First-principles data

crystal	space group	theory	remark	result
BaCr2Bi2O (barium chromium bismuth oxide)	P4/mmm, No. 123	LDA+U	another spin order may be lower	net moment 6.46 μB per formula unit
PdK2PoSe	Imm2, No. 44	vdW-DF-cx	-	magnetic moment 0.00 μB per formula unit